## Cs2SrSb4O12 (R-3)
r²SCAN+rVV10 results
unit cell volume (hexagonal axes, Z = 3): 958.2 Å³

## CrNi27Si26 (Pm-3m)
r2SCAN results
unit cell volume: 592.4 Å³
number of atoms in the cell: 54
volume per atom: 10.97 Å³